Simulation summary

MnRhAu2 in P4/mmm / r2SCAN / total spin moment 0.00 μB/formula unit